formula, symmetry, system, functional, result
Sc2AuSi3, "Fmmm, no. 69", -, DFT (r2SCAN), elastic constant (C44) 65.4 GPa; elastic constant (C55) 48.4 GPa; elastic constant (C66) 39.1 GPa
Sn5Se4, P21/c, "(001) surface, ending in Sn over Se, from the bulk band edges", r²SCAN+rVV10, surface electron affinity 4.64 eV
Mn2P4O13, "P2_1/c, no. 14", -, r²SCAN+U, elastic constant (C11) 102 GPa; elastic constant (C12) 36.3 GPa; elastic constant (C13) 33.1 GPa; elastic constant (C22) 94.4 GPa; elastic constant (C23) 7.7 GPa; elastic constant (C33) 139 GPa
LiAcPt2Ge2, "P-3m1, no. 164", -, DFT (r2SCAN), volume 19.8 Å³ per atom
Mg6Rh5Zn, Immm, -, DFT (r2SCAN), shear modulus 56.2 GPa; Young's modulus 145 GPa; Poisson ratio 0.29; density 6.71 g/cm³; hydrostatic bulk modulus 116 GPa; universal anisotropy index 0.83
Ca3Pd2, "R-3, no. 148", -, r²SCAN+rVV10, volume 25.4 Å³ per atom
Co2AsP, Pmn21, -, DFT (r2SCAN), shear modulus 99.5 GPa; Young's modulus 252 GPa; Poisson ratio 0.27; density 7.59 g/cm³; hydrostatic bulk modulus 179 GPa; universal anisotropy index 0.12
HfZr2PtSe8, "P2/m, no. 10", -, r²SCAN+D3(BJ), volume 24.1 Å³ per atom
KYP2O7, "Cmcm, no. 63", electron transport, HSE06 + SOC, Seebeck coefficient at 300 K (doping 1e+18 per cm³) -408 μV/K; Seebeck coefficient at 300 K (doping 1e+19 per cm³) -216 μV/K; Seebeck coefficient at 300 K (doping 1e+20 per cm³) -72 μV/K
Pb, "Fm-3m, no. 225", -, PBEsol + SOC, phonon energy below which half of the resistivity at 77 K lies 4.6 meV
Rb4In2S5, "P-1, no. 2", -, r²SCAN+rVV10, bulk over shear modulus 2.33; longitudinal sound speed 3.10 km/s; transverse sound speed 1.62 km/s; mean sound speed 1.81 km/s; Debye temperature 172 K; minimum lattice thermal conductivity 0.36 W/(m K)
Mg3Ag4Sn2, C2/m, -, DFT (r2SCAN), states at the Fermi level per eV per atom of its element (Ag 4d) 0.038; states at the Fermi level per eV per atom of its element (Sn 5s) 0.048; states at the Fermi level per eV per atom of its element (Sn 5p) 0.42
Y3TaPt12, "P4/mmm, no. 123", -, DFT (r2SCAN), elastic constant (C11) 293 GPa; elastic constant (C12) 167 GPa; elastic constant (C13) 156 GPa; elastic constant (C33) 289 GPa; elastic constant (C44) 104 GPa; elastic constant (C66) 109 GPa
CdSe/CdS0.375Se0.375Te0.25 on GaSb(001), -, -, HSE06 + SOC, electron barrier from the first layer into the second 0.119 eV; hole barrier from the first layer into the second -0.202 eV; computed first layer's gap 1.388 eV; computed second layer's gap 1.305 eV
CaMnO2Cl, "C2/m, no. 12", -, "Meep, on r²SCAN with the gap of HSE06", wire-grid extinction ratio at 193 nm 12.9 dB; wire-grid transmittance at 193 nm 48 %
In2S2Se, "Immm, no. 71", -, rev-vdW-DF2, bulk modulus 44 GPa